DFT results

Crystal, Symmetry, Theory, Result
CrPaAsO6, P-31c, r2SCAN+U, As quadrupolar coupling constant C_Q (absolute value) 2.93 MHz; highest zero-field quadrupole resonance frequency of the As nuclei 1.46 MHz; electric field gradient V_zz at O 10.2 ×10²¹ V/m²; O quadrupolar asymmetry parameter η_Q 0.56; O quadrupolar coupling constant C_Q (absolute value) 6.32 MHz; highest zero-field quadrupole resonance frequency of the O nuclei 1.80 MHz
MnAu8Al2, P-1, r²SCAN, Al quadrupolar coupling constant C_Q (absolute value) 3.03 MHz; highest zero-field quadrupole resonance frequency of the Al nuclei 0.832 MHz